V6MoGe (#65); r²SCAN; wavelength of the dip in reflectivity: 550 nm; reflectance at the dip: 53 %
V4MnGa (#123); r²SCAN; wavelength of the dip in reflectivity: 460 nm; reflectance at the dip: 53 %
Ti3Mn2Ru (#123); r²SCAN; wavelength of the dip in reflectivity: 490 nm; reflectance at the dip: 49 %
Ca2Ni3GaAs4 (#115); r²SCAN; wavelength of the dip in reflectivity: 540 nm; reflectance at the dip: 35 %